First-principles data

| Formula | Symmetry | Case | Theory | Remark | Result |
|---|---|---|---|---|---|
| La<sub>2</sub>PtZn<sub>5</sub> | No. 63 | - | DFT (r2SCAN) | - | La 5d electron count per atom (filled states) 2.7; DOS-weighted average of E − E<sub>F</sub> over occupied La 5d states -2.26 eV; La 4f electron count per atom (filled states) 0.2; DOS-weighted average of E − E<sub>F</sub> over occupied La 4f states -1.64 eV; Pt 5d electron count per atom (filled states) 9.1; DOS-weighted average of E − E<sub>F</sub> over occupied Pt 5d states -3.16 eV |
| SrPdBi | No. 62 | - | r²SCAN+rVV10 | - | magnitude of the Pd quadrupole coupling constant 54.0 MHz; highest-frequency Pd NQR line 15.8 MHz; bismuth electric field gradient (V<sub>zz</sub>) 25.3 ×10²¹ V/m²; asymmetry parameter of the electric field gradient at Bi 0.27; magnitude of the Bi quadrupole coupling constant 258 MHz; highest-frequency Bi NQR line 42.8 MHz |
| K<sub>2</sub>ZnBr<sub>3</sub>Cl | No. 11 | - | r²SCAN+rVV10 | - | E_above_hull 5 meV/atom; energy of cohesion 3.01 eV/atom; volumetric mass density 3.23 g/cm^3 |
| ZnTi5N6 | C2/m | - | r²SCAN, quasi-harmonic to first order | - | average linear CTE at 300 K (r2SCAN) 8.8 ppm/°C; r2SCAN average linear TEC in the range 300–1000 K 10.5 ppm/°C; average Grüneisen parameter at 300 K (r2SCAN) 2.17; (∂P/∂T)_V at 300 K (r2SCAN) 7.16 MPa/K |
| La<sub>2</sub>Y<sub>3</sub> | No. 62 | - | DFT (r2SCAN) | - | net magnetization 0.00 Bohr magnetons per atom |
| W(BO<sub>3</sub>)<sub>2</sub> | No. 12 | - | r²SCAN+rVV10 | - | atomization energy per atom with SOC 6.53 eV/atom |
| LiO<sub>2</sub>Cl | No. 63 | P = 2 GPa | DFT (LDA) | - | lowest optical phonon frequency at Γ (imaginary shown as negative) 67.86 cm⁻¹ |
| Zr<sub>3</sub>Ir<sub>2</sub>Pd | No. 65 | - | DFT (r2SCAN) | - | palladium electric field gradient (V<sub>zz</sub>) -5.13 ×10²¹ V/m²; asymmetry parameter of the electric field gradient at Pd 0.19; magnitude of the Pd quadrupole coupling constant 81.9 MHz; highest-frequency Pd NQR line 24.4 MHz |
| In<sub>2</sub>SiO<sub>5</sub> | No. 12 | - | DFT (r2SCAN) | - | volumetric mass density 4.87 g/cm^3; formation energy with respect to competing phases 107 meV/atom; energy of cohesion 5.16 eV/atom |
| LaCu<sub>3</sub>Zn<sub>2</sub> | No. 63 | - | DFT (r2SCAN) | - | formation energy -0.24 eV/atom |
| Y2NiIn | P4/mmm | - | DFT (r2SCAN) | - | elastic modulus c<sub>11</sub> 124 GPa; elastic modulus c<sub>12</sub> 38.3 GPa; elastic modulus c<sub>13</sub> 57.7 GPa; elastic modulus c<sub>33</sub> 102 GPa; elastic modulus c<sub>44</sub> 36.3 GPa; elastic modulus c<sub>66</sub> 32.9 GPa |
| La<sub>2</sub>LuSe<sub>3</sub> | No. 164 | - | r²SCAN+rVV10 | - | avg. Bader vol. (La) 23.5 Å^3; avg. Bader vol. (Lu) 15.3 Å^3; avg. Bader vol. (Se) 31.0 Å^3 |
| CaCu<sub>2</sub>Al<sub>10</sub> | No. 69 | - | DFT (r2SCAN) | - | bare Drude plasma energy 6.49 eV; lowest of the three principal unscreened plasma energies 4.87 eV; lowest plasmon energy 14.99 eV; −ε<sub>1</sub>/ε<sub>2</sub> at 633 nm 0.85; solar absorptance of an opaque sample 20 %; daylight transmittance of a 10 nm film 12 % |
| amorphous 80.2ZnO-19.8In<sub>2</sub>O<sub>3</sub> (mol%) | - | - | r²SCAN+rVV10 | a learned potential made the glass | specific mass 6.14 g/cm^3 |
| NbPtGa<sub>2</sub> | No. 123 | - | DFT (r2SCAN) | - | Nb 4d electron count per atom (filled states) 4.5; DOS-weighted average of E − E<sub>F</sub> over occupied Nb 4d states -2.61 eV; Pt 5d electron count per atom (filled states) 8.9; DOS-weighted average of E − E<sub>F</sub> over occupied Pt 5d states -3.67 eV; Ga 4s electron count per atom (filled states) 1.0; DOS-weighted average of E − E<sub>F</sub> over occupied Ga 4s states -7.28 eV |
| Na3NiIn2O6 | C2/m | - | r²SCAN+U | - | net magnetization 0.00 Bohr magnetons per atom |